Computed values

crystal & space group & method & result \\
\hline
Hf$_2$TiCN$_2$ & P$\bar{3}$m1 & PET-OMat-S (machine-learned potential) & cell volume V 67.90 Å³; number of formula units Z 1 \\
Cu$_3$SI & Pnma & r²SCAN+rVV10 & cell volume V (Z = 4) 385.0 Å³; volume per atom 19.25 Å³ \\